Calculated properties

We ran r2SCAN+rVV10 on C₁₇H₁₁Cl₆NO₄ (P1̄) and found that its energy above hull (E_hull) is 298 meV/atom, its cohesive energy is 4.86 eV/atom and its crystallographic density Dx is 1.74 g/cm3. We ran r2SCAN on PtPb₂O₆ (Pnnm) and found that its energy above hull (E_hull) is 18 meV/atom, its cohesive energy is 4.02 eV/atom, its crystallographic density Dx is 9.39 g/cm3 and its formation energy with SOC is -0.828 eV/atom. We ran r2SCAN+rVV10 on MgAg₂SiTe₄ (I4̄2m) and found that its energy above hull (E_hull) is 30 meV/atom, its cohesive energy is 3.17 eV/atom, its crystallographic density Dx is 5.25 g/cm3 and its formation energy with SOC is -0.286 eV/atom. We ran r2SCAN+U+rVV10 on Mn(N2H5)Cl3·2H2O (P21/c) and found that its energy above hull (E_hull) is 83 meV/atom and its crystallographic density Dx is 2.07 g/cm3. When Na₂GeBr₄ (Pbam) is calculated with r2SCAN+rVV10, the energy above hull (E_hull) is 23 meV/atom, the cohesive energy is 3.00 eV/atom and the crystallographic density Dx is 3.78 g/cm3. When NpRa₄N₅ (I4) is calculated with r2SCAN, the energy above hull (E_hull) is 36 meV/atom, the cohesive energy is 4.16 eV/atom, the crystallographic density Dx is 9.18 g/cm3 and the formation energy with SOC is -0.780 eV/atom. We ran r2SCAN+rVV10 on In₄CdAs₄S (R3m) and found that its energy above hull (E_hull) is 13 meV/atom, its cohesive energy is 3.16 eV/atom and its crystallographic density Dx is 5.44 g/cm3. When ScInB₂O₆ (R3̄) is calculated with r2SCAN, the energy above hull (E_hull) is 0.0 meV/atom, the cohesive energy is 6.37 eV/atom and the crystallographic density Dx is 4.49 g/cm3. We ran r2SCAN+rVV10 on ScEr₃Tl₄S₈ (R3̄m) (remark: 4f levels left out) and found that its energy above hull (E_hull) is 6 meV/atom, its crystallographic density Dx is 6.84 g/cm3 and its formation energy with SOC is -1.666 eV/atom. When CdNO₄H (P2₁/c) is calculated with r2SCAN, the energy above hull (E_hull) is 0.0 meV/atom, the cohesive energy is 3.60 eV/atom and the crystallographic density Dx is 4.06 g/cm3. We ran r2SCAN+rVV10 on Ag2HgSiSe3S (Cm) and found that its energy above hull (E_hull) is 42 meV/atom, its cohesive energy is 3.20 eV/atom, its crystallographic density Dx is 6.11 g/cm3 and its formation energy with SOC is -0.319 eV/atom. When FrCdCmTe₃ (Cmcm) is calculated with r2SCAN+rVV10, the energy above hull (E_hull) is 0.0 meV/atom, the crystallographic density Dx is 6.93 g/cm3, the total moment μ_tot is 0.00 μB per formula unit and the formation energy with SOC is -1.219 eV/atom. When PbAg₂Cl₄ (C2/m) is calculated with r2SCAN+rVV10, the energy above hull (E_hull) is 62 meV/atom, the cohesive energy is 3.05 eV/atom, the crystallographic density Dx is 5.03 g/cm3 and the formation energy with SOC is -0.903 eV/atom. When EuKP₄O₁₂ (P2₁/c) is calculated with r2SCAN, the energy above hull (E_hull) is 0.0 meV/atom, the cohesive energy is 5.37 eV/atom and the crystallographic density Dx is 3.45 g/cm3. We ran r2SCAN+rVV10 on Rb2ZnCl4 (Pnma) and found that its energy above hull (E_hull) is 0.0 meV/atom, its cohesive energy is 3.22 eV/atom and its crystallographic density Dx is 3.07 g/cm3. We ran r2SCAN on Zn₄Dy₈Ba₅O₂₁ (I4/m) (remark: 4f levels left out) and found that its energy above hull (E_hull) is 0.0 meV/atom and its crystallographic density Dx is 7.97 g/cm3. When ordered LiHf₀.₅Zr₀.₅IrGe (P4̄m2) is calculated with r2SCAN, the energy above hull (E_hull) is 0.0 meV/atom, the cohesive energy is 5.47 eV/atom, the crystallographic density Dx is 11.14 g/cm3 and the formation energy with SOC is -0.812 eV/atom. When C₁₆H₁₁Cl₂NOS (P1̄) is calculated with r2SCAN+rVV10, the energy above hull (E_hull) is 261 meV/atom, the cohesive energy is 5.14 eV/atom and the crystallographic density Dx is 1.60 g/cm3. We ran r2SCAN+rVV10 on C₇H₆Cl₄N₂O₂ (Cc) and found that its energy above hull (E_hull) is 207 meV/atom, its cohesive energy is 4.56 eV/atom and its crystallographic density Dx is 1.80 g/cm3. We ran r2SCAN on SrTm2S4 (Pnma) (remark: 4f levels left out) and found that its energy above hull (E_hull) is 0.0 meV/atom and its crystallographic density Dx is 5.53 g/cm3. Experimentally, SrTm2S4 (Pnma) has a density of 5.58 g/cm³ (CaFe2O4 type, X-ray density). We ran r2SCAN on Ca₂V₂O₉ (C2/c) and found that its energy above hull (E_hull) is 33 meV/atom, its cohesive energy is 5.53 eV/atom and its crystallographic density Dx is 2.77 g/cm3. When TaRb₂Te₃ (P1̄) is calculated with r2SCAN+rVV10, the energy above hull (E_hull) is 44 meV/atom, the cohesive energy is 3.78 eV/atom, the crystallographic density Dx is 4.91 g/cm3 and the formation energy with SOC is -0.863 eV/atom. We ran r2SCAN on Cs3HSe2O8 (C2/m) and found that its energy above hull (E_hull) is 0.0 meV/atom, its cohesive energy is 3.68 eV/atom and its crystallographic density Dx is 4.16 g/cm3. When CaNiNpO6 (C2/c) is calculated with r2SCAN+U, the energy above hull (E_hull) is 136 meV/atom and the crystallographic density Dx is 6.05 g/cm3.